Computed values

cubic Ni3In in #221, no spin
functional: WC
remark: doubtful: it includes the strain energy of another functional's geometry
energy with respect to the ferromagnetically initialized state: 4.05 meV per Ni atom